Rb3Sr2UTe6 (space group C2/m) / r²SCAN+rVV10 shifted to the HSE06 gap / computed absorption onset relative to the band gap 0.07 eV / direct optical absorption onset E_onset at 10 μm⁻¹ 1.76 eV / direct-transition absorption coefficient α(589 nm) 8.3 per μm / ideal PCE at 0.5 μm absorber thickness (direct transitions only) 29.2 %
monoclinic Br2 Cl6 K3 W1 (space group C2/m) / r²SCAN+U+rVV10 shifted to the HSE06 gap / computed absorption onset relative to the band gap 0.15 eV / direct optical absorption onset E_onset at 10 μm⁻¹ 2.92 eV / direct-transition absorption coefficient α(589 nm) 2.5 per μm / ideal PCE at 0.5 μm absorber thickness (direct transitions only) 26.4 %
tetragonal Cr2 Na1 O8 Th1 (space group I-4m2) / r²SCAN+U shifted to the HSE06 gap / computed absorption onset relative to the band gap 0.19 eV / direct optical absorption onset E_onset at 10 μm⁻¹ 2.38 eV / direct-transition absorption coefficient α(589 nm) 0.00 per μm / ideal PCE at 0.5 μm absorber thickness (direct transitions only) 10.4 %
monoclinic K1 O3 Pd1 Pr1 (space group C2/m) / r²SCAN shifted to the HSE06 gap (remark: 4f levels left out) / computed absorption onset relative to the band gap 1.01 eV / direct optical absorption onset E_onset at 10 μm⁻¹ 3.45 eV / direct-transition absorption coefficient α(589 nm) 0.00 per μm / ideal PCE at 0.5 μm absorber thickness (direct transitions only) 3.9 %
rhombohedral Nb3 O24 P6 Si1 (space group R3) / r²SCAN shifted to the HSE06 gap / computed absorption onset relative to the band gap 0.02 eV / direct optical absorption onset E_onset at 10 μm⁻¹ 1.23 eV / direct-transition absorption coefficient α(589 nm) 0.00 per μm / ideal PCE at 0.5 μm absorber thickness (direct transitions only) 20.4 %
tetragonal Ag1 F6 K2 Mg1 (space group P4/mmm) / r²SCAN shifted to the HSE06 gap / computed absorption onset relative to the band gap 0.01 eV / direct optical absorption onset E_onset at 10 μm⁻¹ 2.01 eV / ideal PCE at 0.5 μm absorber thickness (direct transitions only) 22.5 %
monoclinic K1 Se4 Sn2 (space group Cm) / r²SCAN+rVV10 shifted to the HSE06 gap / computed absorption onset relative to the band gap 0.25 eV / direct optical absorption onset E_onset at 10 μm⁻¹ 2.85 eV / direct-transition absorption coefficient α(589 nm) 0.00 per μm / ideal PCE at 0.5 μm absorber thickness (direct transitions only) 14.6 %
tetragonal Li4 O5 Os1 (space group I4/m) / r²SCAN shifted to the HSE06 gap / computed absorption onset relative to the band gap 0.15 eV / direct optical absorption onset E_onset at 10 μm⁻¹ 1.88 eV / direct-transition absorption coefficient α(589 nm) 11 per μm / ideal PCE at 0.5 μm absorber thickness (direct transitions only) 23.4 %
monoclinic I2 S2 U1 (space group C2/m) / r²SCAN+rVV10 shifted to the HSE06 gap / computed absorption onset relative to the band gap 0.06 eV / direct optical absorption onset E_onset at 10 μm⁻¹ 3.43 eV / direct-transition absorption coefficient α(589 nm) 0.00 per μm / ideal PCE at 0.5 μm absorber thickness (direct transitions only) 6.8 %
tetragonal Ca3 Cd1 Se4 (space group P4/mmm) / r²SCAN+rVV10 shifted to the HSE06 gap / computed absorption onset relative to the band gap 0.29 eV / direct optical absorption onset E_onset at 10 μm⁻¹ 3.39 eV / direct-transition absorption coefficient α(589 nm) 0.34 per μm / ideal PCE at 0.5 μm absorber thickness (direct transitions only) 16.0 %
orthorhombic Na7 Nb1 P4 (space group Pmn2₁) / r²SCAN shifted to the HSE06 gap / computed absorption onset relative to the band gap 0.11 eV / direct optical absorption onset E_onset at 10 μm⁻¹ 2.22 eV / direct-transition absorption coefficient α(589 nm) 4.4 per μm / ideal PCE at 0.5 μm absorber thickness (direct transitions only) 20.9 %
KLuTe2 (space group R-3m) / r²SCAN+rVV10 shifted to the HSE06 gap / computed absorption onset relative to the band gap 1.19 eV / direct optical absorption onset E_onset at 10 μm⁻¹ 3.23 eV / direct-transition absorption coefficient α(589 nm) 0.00 per μm / ideal PCE at 0.5 μm absorber thickness (direct transitions only) 1.7 %
monoclinic As2 B1 K2 Rb1 (space group C2/c) / r²SCAN+rVV10 shifted to the HSE06 gap / computed absorption onset relative to the band gap 0.59 eV / direct optical absorption onset E_onset at 10 μm⁻¹ 2.77 eV / direct-transition absorption coefficient α(589 nm) 0.00 per μm / ideal PCE at 0.5 μm absorber thickness (direct transitions only) 7.1 %
orthorhombic As2 Sr2 Zn1 (space group Ibam) / r²SCAN+rVV10 shifted to the HSE06 gap / computed absorption onset relative to the band gap 0.52 eV / direct optical absorption onset E_onset at 10 μm⁻¹ 2.43 eV / direct-transition absorption coefficient α(589 nm) 3.3 per μm / ideal PCE at 0.5 μm absorber thickness (direct transitions only) 18.2 %
tetragonal Br2 F4 Ir1 Rb2 (space group I4/mmm) / r²SCAN shifted to the HSE06 gap / computed absorption onset relative to the band gap 3.00 eV / direct optical absorption onset E_onset at 10 μm⁻¹ 4.98 eV / direct-transition absorption coefficient α(589 nm) 0.30 per μm / ideal PCE at 0.5 μm absorber thickness (direct transitions only) 3.9 %
orthorhombic Be1 Cr1 Na1 S3 (space group Cmcm) / r²SCAN shifted to the HSE06 gap / computed absorption onset relative to the band gap 0.10 eV / direct optical absorption onset E_onset at 10 μm⁻¹ 2.48 eV / direct-transition absorption coefficient α(589 nm) 0.00 per μm / ideal PCE at 0.5 μm absorber thickness (direct transitions only) 13.4 %